crystal, symmetry, method, Sommerfeld coefficient γ [mJ/(mol K²)]
TiTaSe, P4/nmm, PBEsol+DMFT, 4.485
Sc2CoIn, P4/mmm, PBEsol+DMFT, 11.404